## vanadium oxytrifluoride (VOF3) [Cm, No. 8]
r2SCAN with spin–orbit coupling results
valence-band spin splitting: 1 meV
conduction band spin-splitting energy: 1 meV

## Ge5Si3C6 [Cm, No. 8], +2% biaxial strain in the (001) plane, other dimensions held
r2SCAN meta-GGA results
average nearest-neighbor distance: 1.856 Å
shortest Ge–neighbor distance in the first coordination shell: 1.999 Å
largest Ge–ligand distance in the first coordination shell: 2.098 Å

## MgTaNi2 [P4/mmm, No. 123]
r2SCAN meta-GGA results
remark: metallic, and in good metals electrons carry most of the heat
electron thermal conductivity ke at 300 K (WF law): 42 W/(m K)
B/G ratio: 2.53
longitudinal sound velocity: 4.49 km s⁻¹
shear-wave speed cs: 2.29 km s⁻¹
mean sound velocity vm: 2.56 km s⁻¹
Debye temperature: 317 K
κL,min: 0.87 W/(m K)

## CaEuPBr [R3m, No. 160]
r2SCAN+rVV10 results
CIE 1976 lightness: 54
colour parameter a*: 0.00
CIE b*: -3
CIELAB chroma C*: 3